Simulation summary

Within r2SCAN, LaRhGe in P2<sub>1</sub>/c is found to have an ε′(633 nm) of -2.7 and an ε<sub>2</sub> at 633 nm of 18. Within r2SCAN+U, Sr2CoTiO6 in P4/mmm is found to have an ε′(633 nm) of 4.2 and an ε<sub>2</sub> at 633 nm of 8.1.